InAl3SbAs3 (P3m1) by HSE06 -> conventional cell volume (8 atoms) 205.9 Å³
ScIn₂Al₂N₅ (R3m) by PET-OMAD-S (machine-learned potential) -> conventional cell volume (hexagonal axes) 790.7 Å³, number of formula units Z 6, volume per atom 13.18 Å³
ZrCo₂Sb₂ (I4/mmm) by SOGGA -> conventional cell volume 173.0 Å³, number of atoms in the cell 10, volume per atom 17.30 Å³
SnSiO₄ (C222₁) by PBE -> conventional cell volume 417.5 Å³, number of formula units Z 4
HgZn₃S₄ (Pmn2₁) by r2SCAN -> conventional cell volume 336.0 Å³, number of atoms in the cell 16, volume per atom 21.00 Å³
CoIr6Pt (C2/m) by r2SCAN -> conventional cell volume 223.8 Å³, number of formula units Z 2
Mg4Ag5Bi (P4/mmm) by PET-OMat-S (machine-learned potential) -> conventional cell volume 198.6 Å³, number of atoms in the cell 10, volume per atom 19.86 Å³
IrNiGeSi (Pmc2₁) by r2SCAN -> conventional cell volume 110.3 Å³, number of atoms in the cell 8
TaMnTe4 (P2/m) by rVV10 -> conventional cell volume 169.2 Å³, number of formula units Z 1
LuYO₂Te (P3̄m1) by r2SCAN -> conventional cell volume 184.3 Å³, number of formula units Z 2
Ga₂AlSb₂As (Cm) by PET-OMAD-S (machine-learned potential) -> conventional cell volume (Z = 4) 638.4 Å³
KIr₂Sb₂ (I4/mmm) by r2SCAN -> conventional cell volume 253.6 Å³, number of formula units Z 2